First-principles data

At the r²SCAN level, monoclinic AgGa₂O₆As in C2/c shows a mean electron effective mass of 0.35 m_e.